Computed values

| compound | case | functional | remark | q (only stable state) [e] |
|---|---|---|---|---|
| romarchite (SnO) | V_Sn-V_O complex | DFT-HSE06 | shallow levels aren't counted | 0 |
| argutite (GeO2) | Sb_Ge-Ga_Ge complex | DFT-HSE06 | shallow levels aren't counted | 0 |